Calculated properties

DFT (r2SCAN) run on bismuth indium fluoride BiInF4 (I41/amd) finished: effective mass of electrons = 0.66 m0
DFT-PBEsol run on intermetallic TaWNi (Ima2) finished: average volume per atom = 15 A^3/atom
r2SCAN+rVV10 run on amorphous Ta-Sr-O (cation ratio Ta:Sr = 80:20) (remark: a learned potential made the glass) finished: mass density (ρ) = 7.076 g/cm^3, Young's modulus = 75.919 GPa, mean cation coordination number = 6.017, average bond length = 2.120 Å, energy of formation ΔE_f = -3.109 eV/atom
r2SCAN+rVV10 run on rhombohedral potassium bromate (11-20) on orthorhombic tantalum(V) nitride (001) finished: work of separation = 1.07 J/m^2, shortest nearest-neighbour distance across the interface = 1.81 Å, dipole potential step across the interface = -0.122 eV